- tetragonal scheelite BiVO4 in I41/a: GGA-PBEsol volume of the conventional unit cell (Z = 4) 302.2 Å³
- Sr2Ca3Rh2 in C2/m: r²SCAN volume of the conventional unit cell (Z = 2) 425.3 Å³, volume per atom 30.38 Å³
- V2Pd4Au3 in C2/m: r²SCAN volume of the conventional unit cell 280.8 Å³, number of atoms in the cell 18
- AgZnPSO3 in P1: GGA-PBEsol unit cell volume (Z = 1) 109.8 Å³
- TaAu2 in P6/mmm: r²SCAN unit-cell volume (Z = 1) 51.36 Å³
- Sr2IrVO6 in I4/m: r2SCAN+U unit cell volume 234.4 Å³, number of atoms in the cell 20, volume per atom 11.72 Å³
- Rb2UBr2Cl4 in C2/m: r2SCAN+U cell volume (Z = 2) 623.7 Å³, volume per atom 34.65 Å³
- CsCl-type LaAg in Pm-3m: PET-MAD (a learned potential that was trained on r2SCAN), at its own relaxed structure and not DFT's unit cell volume 54.68 Å³, number of formula units Z 1
- B31 NiSi: SevenNet-l3i5 (machine-learned potential) cell volume V 97.53 Å³, number of atoms in the cell 8
- NiSi2 in I4/mmm: LDA unit cell volume 73.19 Å³, number of formula units Z 2
- Ga5P2As2Sb in R3m: r²SCAN conventional cell volume (hexagonal axes) 686.0 Å³, number of atoms in the cell 30
- TaVP2 in Pmm2: PET-MAD-S 1.6 (machine-learned potential) unit cell volume (Z = 1) 58.12 Å³
- Sc5Ag4Al in P4/mmm: HSE unit cell volume 200.7 Å³, number of formula units Z 1, volume per atom 20.07 Å³
- MgCdZn2Te4 in R3m: MACE-MPA-0 (machine-learned potential) unit cell volume (hexagonal axes, 24 atoms) 785.8 Å³, volume per atom 32.74 Å³
- AlB3P4 in Amm2: rVV10 cell volume V 594.8 Å³, number of formula units Z 4
- K2Sn2BiAs in P21: r²SCAN unit-cell volume 428.3 Å³, number of atoms in the cell 12